We ran r2SCAN+rVV10 on BaMg2Sb2 in I4/mmm and found that its isochoric heat capacity (50 K) is 53.5 J/(mol K), its isochoric heat capacity (100 K) is 88.0 J/(mol K), its isochoric heat capacity (200 K) is 112.0 J/(mol K), its isochoric heat capacity (298 K) is 118.5 J/(mol K), its isochoric heat capacity (600 K) is 123.0 J/(mol K) and its isochoric heat capacity (1000 K) is 124.0 J/(mol K).
When BaMgGe in P4/nmm is calculated with r²SCAN, the isochoric heat capacity (50 K) is 29.7 J/(mol K), the isochoric heat capacity (100 K) is 53.7 J/(mol K), the isochoric heat capacity (200 K) is 68.1 J/(mol K), the isochoric heat capacity (298 K) is 71.7 J/(mol K), the isochoric heat capacity (600 K) is 74.1 J/(mol K) and the isochoric heat capacity (1000 K) is 74.4 J/(mol K).
We ran r2SCAN+rVV10 on orthorhombic HgO and found that its isochoric heat capacity (50 K) is 19.2 J/(mol K), its isochoric heat capacity (100 K) is 28.2 J/(mol K), its isochoric heat capacity (200 K) is 37.6 J/(mol K), its isochoric heat capacity (298 K) is 42.8 J/(mol K), its isochoric heat capacity (600 K) is 47.8 J/(mol K) and its isochoric heat capacity (1000 K) is 49.0 J/(mol K). Measurements on it find a heat capacity of 44.1 J/(mol K) (montroydite, 298.15 K).
We ran r²SCAN on SrMgZnF6 in P-31c and found that its isochoric heat capacity (50 K) is 38.7 J/(mol K), its isochoric heat capacity (100 K) is 95.4 J/(mol K), its isochoric heat capacity (200 K) is 164.7 J/(mol K), its isochoric heat capacity (298 K) is 192.6 J/(mol K), its isochoric heat capacity (600 K) is 216.0 J/(mol K) and its isochoric heat capacity (1000 K) is 221.4 J/(mol K).
When AgMg2GaTe4 in I-42m is calculated with r2SCAN+rVV10, the isochoric heat capacity (50 K) is 86.4 J/(mol K), the isochoric heat capacity (100 K) is 140.8 J/(mol K), the isochoric heat capacity (200 K) is 179.2 J/(mol K), the isochoric heat capacity (298 K) is 189.6 J/(mol K), the isochoric heat capacity (600 K) is 196.8 J/(mol K) and the isochoric heat capacity (1000 K) is 198.4 J/(mol K).
We ran r²SCAN on Ti(SeO3)2 in P2_1/c and found that its isochoric heat capacity (50 K) is 34.2 J/(mol K), its isochoric heat capacity (100 K) is 75.6 J/(mol K), its isochoric heat capacity (200 K) is 135.0 J/(mol K), its isochoric heat capacity (298 K) is 168.3 J/(mol K), its isochoric heat capacity (600 K) is 205.2 J/(mol K) and its isochoric heat capacity (1000 K) is 216.9 J/(mol K).
We ran r2SCAN+U on Ti3V2O9 in C2/c and found that its isochoric heat capacity (50 K) is 18 J/(mol K), its isochoric heat capacity (100 K) is 78 J/(mol K), its isochoric heat capacity (200 K) is 196 J/(mol K), its isochoric heat capacity (298 K) is 259 J/(mol K), its isochoric heat capacity (600 K) is 322 J/(mol K) and its isochoric heat capacity (1000 K) is 339 J/(mol K).
We ran r2SCAN+rVV10 on Al2Se2S in C2/m and found that its isochoric heat capacity (50 K) is 28.5 J/(mol K), its isochoric heat capacity (100 K) is 63.0 J/(mol K), its isochoric heat capacity (200 K) is 98.0 J/(mol K), its isochoric heat capacity (298 K) is 111.0 J/(mol K), its isochoric heat capacity (600 K) is 121.0 J/(mol K) and its isochoric heat capacity (1000 K) is 123.5 J/(mol K).
When ordered CuInSe0.5S1.5 in C2 is calculated with r²SCAN, the isochoric heat capacity (50 K) is 33.2 J/(mol K), the isochoric heat capacity (100 K) is 60.8 J/(mol K), the isochoric heat capacity (200 K) is 85.2 J/(mol K), the isochoric heat capacity (298 K) is 92.4 J/(mol K), the isochoric heat capacity (600 K) is 98.0 J/(mol K) and the isochoric heat capacity (1000 K) is 99.2 J/(mol K).
When NaSr2AlP3 in C2/m is calculated with r²SCAN, the isochoric heat capacity (50 K) is 45.5 J/(mol K), the isochoric heat capacity (100 K) is 100.1 J/(mol K), the isochoric heat capacity (200 K) is 144.9 J/(mol K), the isochoric heat capacity (298 K) is 159.6 J/(mol K), the isochoric heat capacity (600 K) is 170.8 J/(mol K) and the isochoric heat capacity (1000 K) is 172.9 J/(mol K).
When Ba4ZrN4 in P-1 is calculated with r²SCAN, the isochoric heat capacity (50 K) is 74.7 J/(mol K), the isochoric heat capacity (100 K) is 129.6 J/(mol K), the isochoric heat capacity (200 K) is 179.1 J/(mol K), the isochoric heat capacity (298 K) is 198.9 J/(mol K), the isochoric heat capacity (600 K) is 216.9 J/(mol K) and the isochoric heat capacity (1000 K) is 221.4 J/(mol K).
When LaC2IO6 in C2/c is calculated with r²SCAN, the isochoric heat capacity (50 K) is 43 J/(mol K), the isochoric heat capacity (100 K) is 95 J/(mol K), the isochoric heat capacity (200 K) is 138 J/(mol K), the isochoric heat capacity (298 K) is 164 J/(mol K), the isochoric heat capacity (600 K) is 209 J/(mol K) and the isochoric heat capacity (1000 K) is 231 J/(mol K).